Within WC, W$_{3}$V$_{2}$C$_{2}$N$_{3}$ [P$\bar{6}$m2, no. 187] is found to have a near-Fermi-level density of states (DOS, window half-width ≈ 0.2 eV) of 0.270 states/eV per atom.
SnRh$_{6}$Mn$_{5}$ [Immm, no. 71] was studied in DFT-r2SCAN, where its net magnetization equals 0.0 μB per atom.
Within DFT-r2SCAN, a (10$\bar{1}$1)-oriented Ru$_{7}$Co surface [P$\bar{6}$m2, no. 187] (top layer 2 Ru, then 2 Ru and 2 Ru) is found to have a workfunction of 4.7 eV.
a (010)-oriented WCo$_{3}$N$_{4}$ surface [Pmn2$_{1}$, no. 31] (slab: large) was studied in DFT-r2SCAN, where its r²SCAN adsorption energy of Cl equals -0.74 eV.
ScLa$_{3}$S [Pm$\bar{3}$m, no. 221] was studied in DFT-PBEsol, where its atomic volume equals 33 A^3/atom.
Within AM05, Ti$_{2}$FeSi$_{2}$ [C2/m, no. 12] (biaxial ε$_{∥}$ = -1%, (001) plane) is found to have a near-Fermi-level density of states (DOS, window half-width ≈ 0.2 eV) of 0.549 states/eV per atom.
Within Eliashberg theory (on r2SCAN's linear response, with PBEsol's spin-orbit correction), Bi$_{4}$In$_{4}$K$_{3}$ [Immm, no. 71] is found to have a r2SCAN electronic specific heat coefficient γ, including any spin-orbit correction of 15.97 mJ/(mol K²), an anisotropic Eliashberg T$_{c}$ (r2SCAN, with any spin-orbit correction) of 2.6 K, an electron-phonon coupling constant of 0.97, a superconducting transition temperature from isotropic Eliashberg theory of 2.4 K, a London magnetic penetration depth of the defect-free crystal (r2SCAN plus any SOC correction) of 100 nm and an intrinsic coherence length ξ$_{0}$ (r²SCAN, SOC-corrected where applicable) of 155 nm.
Mo6Mn6C [Fd-3m] was studied in r2SCAN + SOC, where its spin part of the magnetisation equals 0.40 T.
Within DFT-r2SCAN, FeAuAl2 [P4/mmm] is found to have a partial DOS of Fe 3d states at E$_{F}$ per eV and Fe atom of 0.94, a partial DOS of Au 5d states at E$_{F}$ per eV and Au atom of 0.047 and a partial DOS of Al 3p states at E$_{F}$ per eV and Al atom of 0.18.
Within r2SCAN+rVV10, Fe (110) deposited on C (0001) (graphite structure) (remark: this method failed its lab check) is found to have an ideal work of separation (W$_{sep}$) of 0.74 J/m², a work of adhesion W$_{ad}$ (at most 2γ_metal) of 0.74 J/m² and a wetting angle of 138 degrees. When Fe on C (graphite) is measured, the work of adhesion is 3.62 J/m² (1823 K, liquid metal, carbon-free melt, non-equilibrium contact).
Gd3Au3Sb4 [I-43d] was studied in r2SCAN+rVV10, where its Sb 5s electron count per atom (filled states) equals 1.6, its occupied Sb 5s band center relative to the valence band maximum equals -9.20 eV, its Sb 5p electron count per atom (filled states) equals 3.7 and its occupied Sb 5p band center relative to the valence band maximum equals -2.64 eV.
$\mathrm{S_{F}}$ in Te$_{2}$O$_{3}$F$_{2}$ [P$\bar{1}$, no. 2] (2i Wyckoff site with reduced coordinates (0.18, 0.46, 0.71)) was studied in r2SCAN+rVV10 with HSE06 band edges (remark: further charges may be stable), where its E$_{ZPL}$ (electron capture, initial charge 0) equals 2.87 eV, its lattice reorganization energy λ (e⁻ capture, initial q = 0) equals 0.84 eV, its mean phonon energy of the q → q − 1 electron-capture transition with q = 0 equals 53 meV, its lower bound on the HR factor for electron capture at charge 0 equals 15.9 and its free-to-bound emission peak (radiative electron capture, initial q = 0) equals 2.03 eV.